Simulation summary

Ba3Pd4Zn4 [I-43m] by MACE-MPA-0 (machine-learned potential) => ΔEf -0.48 eV atom⁻¹
AuMnPTi [Pm] by r2SCAN+rVV10 => ΔEf -0.78 eV atom⁻¹
La2Mg5Zn3 [C2] by MACE-MPA-0 (machine-learned potential) => ΔEf -0.10 eV atom⁻¹
MgNaO4P [Pnma] by r²SCAN => ΔEf -2.70 eV atom⁻¹
Hf2SeZr [Cmcm] by BEEF-vdW (remark: doubtful: it includes the strain energy of another functional's geometry) => ΔEf -0.57 eV atom⁻¹
ErSi [Cmcm], r2SCAN-optimized structure by RPA => ΔEf -0.85 eV atom⁻¹
FeNb2S4 [P-3m1] by r2SCAN+rVV10 => ΔEf -1.09 eV atom⁻¹
Bi2NdNi2 [P4/nmm] by r²SCAN => ΔEf -0.36 eV atom⁻¹
Bi3O7Sn [C222_1] by r²SCAN => ΔEf -1.38 eV atom⁻¹
Al6CuPtRh [P4mm] by HSE (remark: doubtful: it includes the strain energy of another functional's geometry) => ΔEf -0.56 eV atom⁻¹
AcCs3O6Sb2 [P-3m1] by r2SCAN+rVV10 => ΔEf -2.18 eV atom⁻¹
BaCeK2S4 [Imma] by r2SCAN+rVV10 => ΔEf -1.96 eV atom⁻¹
Ni3CoSe8 [C2/m] by r2SCAN+rVV10 => ΔEf -0.35 eV atom⁻¹
Nb3Se2Te4 [P-6m2] by vdW-DF3-opt2 => ΔEf -0.54 eV atom⁻¹
CHfSbZr [P-3m1] by r2SCAN+SOC (remark: doubtful: it includes the strain energy of another functional's geometry) => ΔEf -0.90 eV atom⁻¹
In2La2OSc2 [I4/mmm] by GGA-PBEsol => ΔEf -1.24 eV atom⁻¹
AgBi2S6U [R3] by r2SCAN+rVV10 => ΔEf -0.75 eV atom⁻¹
CuGaTeSe [Cc] by r2SCAN+rVV10 => ΔEf -0.43 eV atom⁻¹
Au2O5TiZr [P-1] by r2SCAN+U => ΔEf -2.31 eV atom⁻¹
RhS2Te [C2/m] by r2SCAN+SOC => ΔEf -0.36 eV atom⁻¹
Cl2Na4O [I4/mmm] by DFT-LDA => ΔEf -1.83 eV atom⁻¹
β-MgMoO4 by r2SCAN+D3 (remark: D3 may have made this false) => ΔEf -2.50 eV atom⁻¹ [experimental value: formation enthalpy -2.425 eV/atom (298 K)]
LuNi0.5Fe0.5O3 [Pnma], randomly substituted solid solution by r2SCAN+U => ΔEf -2.64 eV atom⁻¹